Computed values

Q: What does r2SCAN give for NaCuHgSiSSe₃ (space group P1)?
A: The volume of the unit cell (8 atoms) is 192.5 Å³.

Q: What does PBEsol give for SrGaSnH (space group P3m1)?
A: The volume of the unit cell (Z = 1) is 85.09 Å³ and the volume per atom is 21.27 Å³.

Task: estimate the PET-OMAD-S (machine-learned potential) result for Ga3AlN2P2 (space group Cm).
Answer: volume of the unit cell 247.3 Å³ and number of formula units Z 2

Task: estimate the PET-OMat-S (machine-learned potential) result for AlBN₂ (space group P-4m2).
Answer: volume of the unit cell (4 atoms) 32.80 Å³

Task: estimate the r2SCAN result for Ba3Nb5O15 (space group P4/mbm).
Answer: volume of the unit cell 637.1 Å³ and number of atoms in the cell 46

Q: What does HSE06 give for Na3ClI2 (space group Imm2)?
A: The volume of the unit cell (12 atoms) is 473.0 Å³ and the volume per atom is 39.42 Å³.

Task: estimate the HISS result for Au₈Li (space group I4/mmm).
Answer: volume of the unit cell 306.8 Å³ and number of formula units Z 2

Q: What does MACE-MPA-0 (machine-learned potential) give for HgSiNBi (space group P3m1)?
A: The volume of the unit cell (4 atoms) is 93.68 Å³.

Q: What does SevenNet-0 (machine-learned potential) give for RuCu₂O₂F₄ (space group C2/m)?
A: The volume of the unit cell is 254.6 Å³ and the number of formula units Z is 2.

Q: What does r2SCAN give for Nb₆AlBi (space group Pmma)?
A: The volume of the unit cell (48 atoms) is 943.7 Å³.

Q: What does r2SCAN give for spurrite (Ca₅Si₂O₈(CO₃))?
A: The volume of the unit cell is 969.8 Å³ and the number of formula units Z is 4.

Task: estimate the r2SCAN result for KAgBi₂O₄ (space group C2/m).
Answer: volume of the unit cell 306.7 Å³, number of atoms in the cell 16 and volume per atom 19.17 Å³

Task: estimate the BLYP+D3(BJ) result for ordered Ga₀.₅Al₀.₅P₀.₇₅As₀.₂₅ (space group Cmm2).
Answer: volume of the unit cell 338.4 Å³ and number of atoms in the cell 16

Q: What does PBEsol give for NbMoAs₄ (space group Cm)?
A: The volume of the unit cell (12 atoms) is 209.8 Å³.

Q: What does PBEsol give for IrNi₂GaB (space group P4/mmm)?
A: The volume of the unit cell is 58.33 Å³ and the number of formula units Z is 1.

Q: What does LDA give for LaCdIn₂Al₄ (space group P4/mmm)?
A: The volume of the unit cell (Z = 1) is 175.4 Å³.

Task: estimate the optB86b-vdW result for zirconium monocarbide (ZrC) (space group P6₃/mmc).
Answer: volume of the unit cell (4 atoms) 61.17 Å³

Q: What does r2SCAN give for D88 pentatitanium trisilicide?
A: The volume of the unit cell (Z = 2) is 245.3 Å³.

Task: estimate the SevenNet-l3i5 (machine-learned potential) result for CoGaSn (space group F-43m).
Answer: volume of the unit cell 211.7 Å³ and number of formula units Z 4

Q: What does PET-OMAD-S (machine-learned potential) give for ZrTaAu₈ (space group Cmmm)?
A: The volume of the unit cell is 347.1 Å³ and the number of formula units Z is 2.

Q: What does MACE-MPA-0+D3(BJ) (machine-learned potential) give for ordered Mg₀.₂Cd₀.₂Zn₀.₆S (space group R3m)?
A: The volume of the unit cell (hexagonal axes) is 634.2 Å³, the number of atoms in the cell is 30 and the volume per atom is 21.14 Å³.

Q: What does PBEsol give for KNbSe₂ (space group P6₃/mmc)?
A: The volume of the unit cell (8 atoms) is 176.8 Å³.

Q: What does r2SCAN give for In₂Ga₂PSbN₂ (space group Pm)?
A: The volume of the unit cell (8 atoms) is 154.1 Å³.

Q: What does MS2 give for Ba₂SrPbS₄ (space group P2/m)?
A: The volume of the unit cell is 239.1 Å³ and the number of atoms in the cell is 8.